Q: What does r2SCAN give for K2PbHgF6 (P4mm, no. 99)?
A: The m_h* (ab plane) is 1.4 m₀ and the m*_h,∥c is 0.56 m₀.